CrGa$_{4}$ (Pnnm, orthorhombic), u: 6.2, j: 0.76, double counting: fixed, bands: pbesol, kelvin: 600 / PBEsol+DMFT at 600 K with U = 6.2 eV, J = 0.76 eV and a fixed double counting / share of the density of states projected onto magnetic ions at the poorer gap edge in dynamical mean-field theory (0 if there is no gap or a wide band sets it): 0.00 %
ScHf$_{5}$Nb$_{2}$Mn$_{11}$ (Pm, monoclinic), double counting: fixed, bands: r2scan, kelvin: 600 / r²SCAN+DMFT at 600 K with a fixed double counting / share of the density of states projected onto magnetic ions at the poorer gap edge in dynamical mean-field theory (0 if there is no gap or a wide band sets it): 0.00 %